We ran r²SCAN on Fe2HfSi2 (space group Pbcm) and found that its shear elastic modulus is 104 GPa, its tensile modulus is 259 GPa, its ν is 0.25, its ρ is 8.75 g/cm3, its inverse volume compressibility is 171 GPa and its universal anisotropy is 0.44.